r²SCAN gives Cu$_2$BeGeSe$_4$ (No. 121) a Cu 3d orbital occupancy per atom of 9.8, a centroid of the occupied Cu 3d PDOS (E$_F$ = 0) of -2.24 eV, a Ge 4s orbital occupancy per atom of 1.4, a centroid of the occupied Ge 4s PDOS (E$_F$ = 0) of -10.16 eV, a Ge 4p orbital occupancy per atom of 2.2 and a Se 4p orbital occupancy per atom of 4.6. r²SCAN predicts that Fe$_3$CoNi$_2$ (No. 65) has a Fe 3d orbital occupancy per atom of 6.7, a centroid of the occupied Fe 3d PDOS (E$_F$ = 0) of -3.34 eV, a Co 3d orbital occupancy per atom of 7.8, a centroid of the occupied Co 3d PDOS (E$_F$ = 0) of -2.67 eV, a Ni 3d orbital occupancy per atom of 8.8 and a centroid of the occupied Ni 3d PDOS (E$_F$ = 0) of -2.57 eV. r²SCAN+rVV10 gives C4H14Cl4N2Sn (P21/c) a Sn 5p orbital occupancy per atom of 1.2, a centroid of the occupied Sn 5p PDOS (E$_{VBM}$ = 0) of -2.86 eV, a C 2p orbital occupancy per atom of 3.2, a centroid of the occupied C 2p PDOS (E$_{VBM}$ = 0) of -4.00 eV, a Cl 3p orbital occupancy per atom of 5.5 and a centroid of the occupied Cl 3p PDOS (E$_{VBM}$ = 0) of -1.00 eV. r²SCAN gives TiTaMo (No. 156) a Ti 3d orbital occupancy per atom of 2.8, a centroid of the occupied Ti 3d PDOS (E$_F$ = 0) of -1.51 eV, a Ta 5d orbital occupancy per atom of 4.0, a centroid of the occupied Ta 5d PDOS (E$_F$ = 0) of -1.91 eV, a Mo 4d orbital occupancy per atom of 5.4 and a centroid of the occupied Mo 4d PDOS (E$_F$ = 0) of -1.94 eV. r²SCAN gives MnIr6Ga5 (Immm) a Ga 4p orbital occupancy per atom of 2.2 and a centroid of the occupied Ga 4p PDOS (E$_F$ = 0) of -5.43 eV. r²SCAN gives ZrNb$_2$Sb (No. 63) a Sb 5p orbital occupancy per atom of 3.5 and a centroid of the occupied Sb 5p PDOS (E$_F$ = 0) of -3.97 eV. r²SCAN+rVV10 predicts that C$_{15}$H$_{11}$FO (No. 9) has a F 2p orbital occupancy per atom of 5.3 and a centroid of the occupied F 2p PDOS (E$_{VBM}$ = 0) of -6.07 eV. r²SCAN+rVV10 predicts that Y$_6$IrTe$_5$ (No. 12) has an Y 4d orbital occupancy per atom of 2.1, a centroid of the occupied Y 4d PDOS (E$_F$ = 0) of -2.82 eV, an Ir 5d orbital occupancy per atom of 7.9, a centroid of the occupied Ir 5d PDOS (E$_F$ = 0) of -2.85 eV, a Te 5s orbital occupancy per atom of 1.7 and a centroid of the occupied Te 5s PDOS (E$_F$ = 0) of -12.25 eV. r²SCAN predicts that Ti2CoGa3 (P63/mmc) has a Ga 4p orbital occupancy per atom of 2.5 and a centroid of the occupied Ga 4p PDOS (E$_F$ = 0) of -3.85 eV. r²SCAN gives LaCeMg2Hg4 (R-3m) a La 5d orbital occupancy per atom of 3.1, a centroid of the occupied La 5d PDOS (E$_F$ = 0) of -2.20 eV, a La 4f orbital occupancy per atom of 0.2, a centroid of the occupied La 4f PDOS (E$_F$ = 0) of -1.69 eV, a Ce 5d orbital occupancy per atom of 3.1 and a centroid of the occupied Ce 5d PDOS (E$_F$ = 0) of -2.24 eV. r²SCAN gives Ti$_2$FeCoSb$_2$ (No. 115) a Ti 3d orbital occupancy per atom of 2.9, a centroid of the occupied Ti 3d PDOS (E$_F$ = 0) of -1.76 eV, a Fe 3d orbital occupancy per atom of 6.9, a centroid of the occupied Fe 3d PDOS (E$_F$ = 0) of -2.15 eV, a Co 3d orbital occupancy per atom of 8.1 and a centroid of the occupied Co 3d PDOS (E$_F$ = 0) of -1.66 eV. r²SCAN gives La$_2$Au$_3$Zn$_2$ (No. 63) a La 5d orbital occupancy per atom of 2.4, a centroid of the occupied La 5d PDOS (E$_F$ = 0) of -2.65 eV, a La 4f orbital occupancy per atom of 0.2, a centroid of the occupied La 4f PDOS (E$_F$ = 0) of -2.22 eV, an Au 5d orbital occupancy per atom of 9.6 and a centroid of the occupied Au 5d PDOS (E$_F$ = 0) of -5.08 eV. r²SCAN+rVV10 gives Tl3Re2OCl10 (I4/mmm) a Tl 6s orbital occupancy per atom of 2.0, a centroid of the occupied Tl 6s PDOS (E$_{VBM}$ = 0) of -3.84 eV, a Tl 6p orbital occupancy per atom of 0.5, a centroid of the occupied Tl 6p PDOS (E$_{VBM}$ = 0) of -3.45 eV, a Re 5d orbital occupancy per atom of 4.8 and a centroid of the occupied Re 5d PDOS (E$_{VBM}$ = 0) of -3.70 eV. r²SCAN+rVV10 gives monoclinic K2PbPaS4 (P2/m) a Pa 5f orbital occupancy per atom of 1.8, a centroid of the occupied Pa 5f PDOS (E$_{VBM}$ = 0) of -1.19 eV, a S 3p orbital occupancy per atom of 4.8 and a centroid of the occupied S 3p PDOS (E$_{VBM}$ = 0) of -3.34 eV. r²SCAN+rVV10 predicts that Ag4TeCl2 (Cc) has an Ag 4d orbital occupancy per atom of 9.9, a centroid of the occupied Ag 4d PDOS (E$_{VBM}$ = 0) of -3.49 eV, a Te 5s orbital occupancy per atom of 1.8, a centroid of the occupied Te 5s PDOS (E$_{VBM}$ = 0) of -11.15 eV, a Te 5p orbital occupancy per atom of 4.6 and a centroid of the occupied Te 5p PDOS (E$_{VBM}$ = 0) of -2.50 eV. r²SCAN predicts that AlCr$_5$Se$_8$ (No. 216) has an Al 3p orbital occupancy per atom of 1.6, a Cr 3d orbital occupancy per atom of 4.7, a centroid of the occupied Cr 3d PDOS (E$_{VBM}$ = 0) of -2.32 eV, a Se 4p orbital occupancy per atom of 4.7 and a centroid of the occupied Se 4p PDOS (E$_{VBM}$ = 0) of -3.46 eV. r²SCAN gives ZrAgAu (No. 44) a Zr 4d orbital occupancy per atom of 3.2, a centroid of the occupied Zr 4d PDOS (E$_F$ = 0) of -2.48 eV, an Ag 4d orbital occupancy per atom of 9.7, a centroid of the occupied Ag 4d PDOS (E$_F$ = 0) of -5.55 eV, an Au 5d orbital occupancy per atom of 9.6 and a centroid of the occupied Au 5d PDOS (E$_F$ = 0) of -5.28 eV. r²SCAN+rVV10 gives Y$_6$BiSb$_5$ (No. 12) an Y 4d orbital occupancy per atom of 2.0, a Bi 6s orbital occupancy per atom of 1.6, a centroid of the occupied Bi 6s PDOS (E$_F$ = 0) of -10.81 eV, a Bi 6p orbital occupancy per atom of 3.9, a centroid of the occupied Bi 6p PDOS (E$_F$ = 0) of -2.13 eV and a Sb 5s orbital occupancy per atom of 1.5. r²SCAN predicts that Cd2Ti3O8 (C2/m) has a Cd 4d orbital occupancy per atom of 9.9, a centroid of the occupied Cd 4d PDOS (E$_{VBM}$ = 0) of -6.21 eV, a Ti 3d orbital occupancy per atom of 1.9, a centroid of the occupied Ti 3d PDOS (E$_{VBM}$ = 0) of -3.07 eV, an O 2p orbital occupancy per atom of 5.0 and a centroid of the occupied O 2p PDOS (E$_{VBM}$ = 0) of -2.25 eV. r²SCAN predicts that Ti$_2$AgC (No. 194) has a Ti 3d orbital occupancy per atom of 2.8, a centroid of the occupied Ti 3d PDOS (E$_F$ = 0) of -2.25 eV, an Ag 4d orbital occupancy per atom of 9.8, a centroid of the occupied Ag 4d PDOS (E$_F$ = 0) of -4.89 eV, a C 2p orbital occupancy per atom of 3.4 and a centroid of the occupied C 2p PDOS (E$_F$ = 0) of -3.57 eV. r²SCAN+rVV10 predicts that AuScSnSe$_3$ (No. 62) has a Se 4p orbital occupancy per atom of 4.6 and a centroid of the occupied Se 4p PDOS (E$_{VBM}$ = 0) of -3.14 eV. r²SCAN predicts that orthorhombic YMn2GeN (Cmcm) has an Y 4d orbital occupancy per atom of 1.8, a centroid of the occupied Y 4d PDOS (E$_F$ = 0) of -3.32 eV, a Mn 3d orbital occupancy per atom of 5.6, a centroid of the occupied Mn 3d PDOS (E$_F$ = 0) of -3.02 eV, a Ge 4s orbital occupancy per atom of 1.4 and a centroid of the occupied Ge 4s PDOS (E$_F$ = 0) of -9.65 eV. r²SCAN predicts that CuGeSiP$_3$ (No. 8) has a P 3p orbital occupancy per atom of 3.8 and a centroid of the occupied P 3p PDOS (E$_F$ = 0) of -4.74 eV. r²SCAN+rVV10 predicts that Er7FeI12 (R-3) has an Er 5d orbital occupancy per atom of 2.1, a Fe 3d orbital occupancy per atom of 6.9, a centroid of the occupied Fe 3d PDOS (E$_{VBM}$ = 0) of -1.37 eV, an I 5p orbital occupancy per atom of 5.3 and a centroid of the occupied I 5p PDOS (E$_{VBM}$ = 0) of -4.33 eV.